Computed values

GeO<sub>2</sub>Sn in P4/nmm, no. 129, neutral oxygen self-interstitial (O<sub>i</sub>), 32-atom cell, from the pure elements by DFT-LDA (remark: doubtful: it includes the strain energy of another functional's geometry) → ΔE<sub>f</sub> -2.5 eV